Computed values

Cs2WBr2Cl4 [I4/mmm, no. 139] by r2SCAN+U+rVV10 → energy above the convex hull 0.0 meV/atom, mass per unit volume 4.44 g/cm3
CaGa2As2 [R-3m, no. 166] by r2SCAN meta-GGA → energy above the convex hull 0.0 meV/atom, crystal binding energy relative to isolated atoms 3.48 eV per atom, mass per unit volume 4.77 g/cm3; vs measured: CaGa2As2 (trigonal): density 4.793 g/cm³ (200 K, calculated from X-ray cell)
KCuF3 [P4/mbm] by r2SCAN+U → energy above the convex hull 0.0 meV/atom, mass per unit volume 3.98 g/cm3
C11H11CaNO7 [P-1] by r2SCAN+rVV10 → energy above the convex hull 165 meV/atom, crystal binding energy relative to isolated atoms 5.13 eV per atom, mass per unit volume 1.71 g/cm3
C13H13N3O3 [P-1, no. 2] by r2SCAN+rVV10 → energy above the convex hull 325 meV/atom, crystal binding energy relative to isolated atoms 4.89 eV per atom, mass per unit volume 1.49 g/cm3
Tl2HgGeCl6 [P-1, no. 2] by r2SCAN+rVV10 → energy above the convex hull 64 meV/atom, crystal binding energy relative to isolated atoms 2.75 eV per atom, mass per unit volume 5.45 g/cm3, heat of formation with spin-orbit effects included -0.973 eV per atom
Na2Tm2B2TeO10 [P21/c, no. 14] by r2SCAN meta-GGA (remark: 4f levels left out) → energy above the convex hull 0.0 meV/atom, mass per unit volume 5.79 g/cm3, heat of formation with spin-orbit effects included -2.675 eV per atom
C16H17N5O2 [Cc, no. 9] by r2SCAN+rVV10 → energy above the convex hull 209 meV/atom, crystal binding energy relative to isolated atoms 4.94 eV per atom, mass per unit volume 1.45 g/cm3
wurtzite BeS [P63mc, no. 186] by r2SCAN meta-GGA → energy above the convex hull 8 meV/atom, crystal binding energy relative to isolated atoms 4.59 eV per atom, mass per unit volume 2.36 g/cm3; vs measured: BeS (ZnS type, F-43m): density 2.36 g/cm³; BeS (zincblende, F-43m): cohesive energy 200.8 kcal/mol
Tl(HF)2(AsF6)F2 [P21/c, no. 14] by r2SCAN+rVV10 → energy above the convex hull 0.0 meV/atom, crystal binding energy relative to isolated atoms 3.40 eV per atom, mass per unit volume 4.74 g/cm3, heat of formation with spin-orbit effects included -2.039 eV per atom
C10H5ClO3 [P-1, no. 2] by r2SCAN+rVV10 → energy above the convex hull 306 meV/atom, crystal binding energy relative to isolated atoms 5.42 eV per atom, mass per unit volume 1.74 g/cm3
Cs2Rb2PuO6 [C2/m] by r2SCAN meta-GGA → energy above the convex hull 106 meV/atom, crystal binding energy relative to isolated atoms 4.06 eV per atom, mass per unit volume 5.03 g/cm3, heat of formation with spin-orbit effects included -2.030 eV per atom
PuI3Br [Imma, no. 74] by r2SCAN+rVV10 → energy above the convex hull 87 meV/atom, crystal binding energy relative to isolated atoms 3.09 eV per atom, mass per unit volume 5.58 g/cm3, heat of formation with spin-orbit effects included -1.192 eV per atom
Ba6AuO2 [C2/c] by r2SCAN+rVV10 → energy above the convex hull 55 meV/atom, crystal binding energy relative to isolated atoms 3.92 eV per atom, mass per unit volume 4.43 g/cm3, heat of formation with spin-orbit effects included -1.379 eV per atom
CaGa2TeO6 [C2/c, no. 15] by r2SCAN meta-GGA → energy above the convex hull 84 meV/atom, crystal binding energy relative to isolated atoms 4.73 eV per atom, mass per unit volume 4.97 g/cm3, heat of formation with spin-orbit effects included -2.020 eV per atom
AgSn2TeS3 [R-3m] by r2SCAN+rVV10 → energy above the convex hull 60 meV/atom, crystal binding energy relative to isolated atoms 3.46 eV per atom, mass per unit volume 5.25 g/cm3, heat of formation with spin-orbit effects included -0.333 eV per atom
Ce8Gd2O19 [P-4m2, no. 115] by r2SCAN meta-GGA → energy above the convex hull 30 meV/atom, crystal binding energy relative to isolated atoms 6.92 eV per atom, mass per unit volume 7.17 g/cm3
Co3(C2O4)(SeO3)2 [C2/m, no. 12] by r2SCAN+U → energy above the convex hull 102 meV/atom, mass per unit volume 4.12 g/cm3
TiSi2O6 [Pbca, no. 61] by r2SCAN meta-GGA → energy above the convex hull 57 meV/atom, crystal binding energy relative to isolated atoms 6.52 eV per atom, mass per unit volume 2.62 g/cm3
BaZn2SnCl8 [P-3] by r2SCAN+rVV10 → energy above the convex hull 68 meV/atom, crystal binding energy relative to isolated atoms 3.34 eV per atom, mass per unit volume 3.46 g/cm3, heat of formation with spin-orbit effects included -1.705 eV per atom
Na2NHSO3 [Pccn] by r2SCAN meta-GGA → energy above the convex hull 90 meV/atom, crystal binding energy relative to isolated atoms 3.97 eV per atom, mass per unit volume 2.39 g/cm3
LaSF [Pnma] by r2SCAN meta-GGA → energy above the convex hull 136 meV/atom, crystal binding energy relative to isolated atoms 5.91 eV per atom, mass per unit volume 4.63 g/cm3; vs measured: LaSF (tetragonal PbFCl type, P4/nmm): density 5.54 g/cm³ (298 K, directly measured, not X-ray)
CsPt(SO4)2 [P-1, no. 2] by r2SCAN meta-GGA → energy above the convex hull 4 meV/atom, crystal binding energy relative to isolated atoms 4.27 eV per atom, mass per unit volume 4.50 g/cm3, heat of formation with spin-orbit effects included -1.351 eV per atom
Cs3PdBr5 [P4/mbm, no. 127] by r2SCAN+rVV10 → energy above the convex hull 26 meV/atom, crystal binding energy relative to isolated atoms 3.09 eV per atom, mass per unit volume 4.33 g/cm3
K3(B12H12)I [R-3m] by r2SCAN meta-GGA → energy above the convex hull 6 meV/atom, crystal binding energy relative to isolated atoms 4.29 eV per atom, mass per unit volume 1.91 g/cm3, heat of formation with spin-orbit effects included -0.495 eV per atom
Cs4SrI6 [R-3c] by r2SCAN+rVV10 → energy above the convex hull 4 meV/atom, crystal binding energy relative to isolated atoms 3.10 eV per atom, mass per unit volume 4.10 g/cm3, heat of formation with spin-orbit effects included -1.833 eV per atom
C16H11F3O [P-1, no. 2] by r2SCAN+rVV10 → energy above the convex hull 227 meV/atom, crystal binding energy relative to isolated atoms 5.26 eV per atom, mass per unit volume 1.54 g/cm3
Ba2GaNbO6 [R-3m, no. 166] by r2SCAN meta-GGA → energy above the convex hull 45 meV/atom, crystal binding energy relative to isolated atoms 5.94 eV per atom, mass per unit volume 6.41 g/cm3
Ba2PtHfO6 [Fm-3m] by r2SCAN meta-GGA → energy above the convex hull 0.0 meV/atom, crystal binding energy relative to isolated atoms 6.01 eV per atom, mass per unit volume 9.01 g/cm3, heat of formation with spin-orbit effects included -2.710 eV per atom
Nd2H2I3Br [P3m1, no. 156] by r2SCAN+rVV10 (remark: 4f levels left out) → energy above the convex hull 3 meV/atom, mass per unit volume 5.71 g/cm3, heat of formation with spin-orbit effects included -1.507 eV per atom
hexagonal Y2O2S [P-3m1, no. 164] by r2SCAN meta-GGA → energy above the convex hull 0.0 meV/atom, crystal binding energy relative to isolated atoms 6.89 eV per atom, mass per unit volume 4.89 g/cm3; vs measured: density 4.86 g/cm³ (trigonal, 293 K)
Na3ZrF7 [Cm] by r2SCAN meta-GGA → energy above the convex hull 15 meV/atom, crystal binding energy relative to isolated atoms 4.88 eV per atom, mass per unit volume 3.23 g/cm3